Calculated properties

compound, space group, method, bulk modulus [GPa]
AlRu₃Nb₂, P4/mmm, r²SCAN, 241
Na24Er7InBr48, P-1, r2SCAN+rVV10, 22
InSc₂N, R-3m, r²SCAN, 108
AgCuY, Cmcm, PET-OMat-S (machine-learned potential), 76